Computed values

InPt5P (space group P4/mmm, no. 123)
functional: HSE06 with spin-orbit coupling
HSE06 band gap reduction due to spin-orbit coupling: 0.00 eV